First-principles data

* FrInTe (space group Cmcm): r2SCAN+rVV10 real part of the dielectric function at 633 nm 7.1, imaginary relative permittivity (2nk) at 633 nm 1.5
* ScPd4Ga3 (space group R-3m): r2SCAN real part of the dielectric function at 633 nm -2.5, imaginary relative permittivity (2nk) at 633 nm 13
* CaRu2Ga2C (space group P4/mmm): r2SCAN real part of the dielectric function at 633 nm -0.97, imaginary relative permittivity (2nk) at 633 nm 19
* Y3GeN2 (space group P63/mmc): r2SCAN real part of the dielectric function at 633 nm -2.6, imaginary relative permittivity (2nk) at 633 nm 12
* ScMo6S8 (space group R-3): r2SCAN real part of the dielectric function at 633 nm 16, imaginary relative permittivity (2nk) at 633 nm 15
* Pd8In2P (space group P4/mmm): r2SCAN real part of the dielectric function at 633 nm -11, imaginary relative permittivity (2nk) at 633 nm 25
* V5Mo7 (space group C2/m): r2SCAN real part of the dielectric function at 633 nm -1.9, imaginary relative permittivity (2nk) at 633 nm 28
* LaAgZn11 (space group C2/m): r2SCAN real part of the dielectric function at 633 nm -13, imaginary relative permittivity (2nk) at 633 nm 34
* CaPt2Al9 (space group I41/amd): r2SCAN real part of the dielectric function at 633 nm -9.2, imaginary relative permittivity (2nk) at 633 nm 31
* BaNiP (space group Cmce): r2SCAN real part of the dielectric function at 633 nm 2.3, imaginary relative permittivity (2nk) at 633 nm 9.6
* YPt9Al2 (space group P4/mmm): r2SCAN real part of the dielectric function at 633 nm 15, imaginary relative permittivity (2nk) at 633 nm 30
* CaSc5Ag6 (space group Immm): r2SCAN real part of the dielectric function at 633 nm -2.8, imaginary relative permittivity (2nk) at 633 nm 7.2
* WNiRhPt (space group I-4m2): r2SCAN real part of the dielectric function at 633 nm 12, imaginary relative permittivity (2nk) at 633 nm 37
* Ca3PtGa3Si2 (space group P-62m): r2SCAN real part of the dielectric function at 633 nm 5.0, imaginary relative permittivity (2nk) at 633 nm 23
* Y2Ru2Si (space group C2/c): r2SCAN real part of the dielectric function at 633 nm 3.6, imaginary relative permittivity (2nk) at 633 nm 22
* Sc3Ag2Ga4 (space group C2/m): r2SCAN real part of the dielectric function at 633 nm -0.33, imaginary relative permittivity (2nk) at 633 nm 17